DFT results

[r2SCAN+rVV10] Tl2Sb4S in R-3m: conventional cell volume (hexagonal axes, 21 atoms) = 640.5 Å³
[DFT (PBE)] rubidium nickel chloride (RbNiCl3) in Pm-3m: conventional cell volume = 115.4 Å³, number of formula units Z = 1
[SevenNet-l3i5+D3(BJ) (machine-learned potential)] zirconium sulfide (ZrS2) in R-3m: conventional cell volume (hexagonal axes) = 201.5 Å³, number of atoms in the cell = 9
[DFT-LDA] Al2B3N4Sb in Imm2: unit-cell volume = 205.7 Å³, number of atoms in the cell = 20
[r2SCAN+rVV10] SbB5P6 in Amm2: volume of the unit cell = 416.8 Å³, number of formula units Z = 2
[r2SCAN meta-GGA] La4FeCuCo2Ge8 in Cm: unit cell volume (32 atoms) = 623.2 Å³
[DFT (PBEsol)] strontium copper cobalt fluoride (SrCuCo2F8) in Cmmm: cell volume = 318.2 Å³, number of formula units Z = 2
[r2SCAN meta-GGA] Er7Au2Te2 in C2/m: unit cell volume (Z = 4) = 1180 Å³
[r2SCAN+rVV10] strontium tin phosphide (SrSn2P2) in R-3m: unit cell volume (hexagonal axes, 15 atoms) = 386.8 Å³, volume per atom = 25.79 Å³
[r2SCAN meta-GGA] PtNiCu3Al5 in P4mm: volume of the unit cell = 129.6 Å³, number of atoms in the cell = 10
[EAM (force field)] Fe2Co3Pt3 in P-4m2: volume of the unit cell (8 atoms) = 98.91 Å³, volume per atom = 12.36 Å³
[DFT (PBEsol)] TiZnCd2 intermetallic in P4/mmm: unit cell volume (4 atoms) = 69.98 Å³
[DFT (PBEsol)] calcium manganese zinc fluoride (CaMnZnF6) in P312: volume of the conventional unit cell = 121.0 Å³, number of atoms in the cell = 9
[PET-MAD-S 1.6 (machine-learned potential)] PbMg4SeTe4 in I4/mmm: cell volume = 540.3 Å³, number of formula units Z = 2
[WC] Li2HgSiS3Se in Cm: unit-cell volume (Z = 2) = 340.2 Å³
[DFT (PBEsol)] FeTaO2Te2 in P2/m: cell volume V = 104.4 Å³, number of atoms in the cell = 6, volume per atom = 17.41 Å³
[PET-OMAD-S (machine-learned potential)] HgIn2PbCl4 in C2/m: volume of the unit cell (16 atoms) = 457.0 Å³, volume per atom = 28.56 Å³
[MACE-MPA-0 (machine-learned potential)] Ca2TiSnO6 in P4/mmm: cell volume V = 125.8 Å³, number of atoms in the cell = 10
[MACE-MPA-0 (machine-learned potential)] silver oxide (AgO) in P4_2/mmc: unit cell volume = 59.74 Å³, number of formula units Z = 2
[PBE+D3(BJ)] GaAl2PAs2 in I-4m2: conventional cell volume (Z = 2) = 264.6 Å³
[r2SCAN meta-GGA] Sr4Ni4Sn2SiGe5 in Cm: volume of the conventional unit cell (32 atoms) = 662.5 Å³
[r2SCAN meta-GGA] HfGe2BiO8 in I-4m2: unit cell volume = 297.1 Å³, number of atoms in the cell = 24, volume per atom = 12.38 Å³
[r2SCAN meta-GGA] KRb3SeTe in R3m: volume of the unit cell (hexagonal axes) = 835.9 Å³, number of formula units Z = 3
[HSE06 hybrid DFT] barium strontium oxide (BaSr2O3) in Immm: unit cell volume (Z = 2) = 232.8 Å³
[r2SCANh] Al5C3N in P63mc: cell volume V (18 atoms) = 202.0 Å³, volume per atom = 11.22 Å³
[SevenNet-l3i5 (machine-learned potential)] LaCuV2O7Cl in P4/mmm: unit cell volume = 160.3 Å³, number of formula units Z = 1
[r2SCAN+rVV10] potassium thorium plutonium selenide (K4ThPu3Se8) in R-3m: unit cell volume (hexagonal axes, Z = 3) = 1460 Å³
[r2SCAN+rVV10] CaBiO2I in Amm2: unit cell volume = 224.1 Å³, number of formula units Z = 2, volume per atom = 22.41 Å³
[r2SCAN meta-GGA] Sr2Pd3AuSb4 in P-4m2: conventional cell volume = 239.4 Å³, number of formula units Z = 1, volume per atom = 23.94 Å³
[PET-OMat-S (machine-learned potential)] Cd4SeS3 in P-43m: conventional cell volume = 216.4 Å³, number of formula units Z = 1
[DFT (PBEsol)] Co2Pd3Pt4 intermetallic in C2/m: cell volume V = 251.7 Å³, number of formula units Z = 2
[EAM (force field)] Co4Al in C2/m: volume of the unit cell = 120.4 Å³, number of atoms in the cell = 10, volume per atom = 12.04 Å³